First-principles data

At the MACE-MPA-0 (machine-learned potential) level, Nb<sub>4</sub>WMo [P2/m] shows a volume of the conventional unit cell of 103.9 Å³, a number of formula units Z of 1 and a volume per atom of 17.32 Å³.
According to BEEF-vdW, UAu<sub>2</sub> [Cmmm] has a unit cell volume of 129.0 Å³ and a number of formula units Z of 2.
According to r2SCAN, YAsS [C2/m] has a unit cell volume of 249.8 Å³ and a number of formula units Z of 4.
According to PBEsol, zincblende HfC has a volume of the conventional unit cell (Z = 4) of 126.1 Å³.
At the PBEsol level, Pb<sub>4</sub>HgSTe<sub>4</sub> [I4mm] shows a unit cell volume (20 atoms) of 615.7 Å³.
According to r2SCAN+D3(BJ), SiSSe [P222<sub>1</sub>] has a unit cell volume (6 atoms) of 137.5 Å³ and a volume per atom of 22.92 Å³.
According to HSE06, CrCo<sub>2</sub> [P6<sub>3</sub>/mmc] has a volume of the unit cell of 61.32 Å³ and a number of formula units Z of 2.
At the PBE level, rocksalt PbTe shows a cell volume (8 atoms) of 283.4 Å³.
At the PBEsol level, Cu<sub>5</sub>AuIn<sub>2</sub> [I4/mmm] shows a unit cell volume of 230.6 Å³ and a number of atoms in the cell of 16.
At the PBEsol level, K<sub>5</sub>Na<sub>3</sub>O<sub>4</sub> [P-43m] shows a unit cell volume of 226.6 Å³ and a number of formula units Z of 1.
At the r2SCAN level, Yb<sub>2</sub>OS<sub>2</sub> [P2<sub>1</sub>/c] shows a unit cell volume of 372.2 Å³ and a number of formula units Z of 4.
At the SevenNet-l3i5 (machine-learned potential) level, CdHg<sub>3</sub>Zn<sub>2</sub>O<sub>6</sub> [P3m1] shows a cell volume V (Z = 1) of 193.3 Å³ and a volume per atom of 16.11 Å³.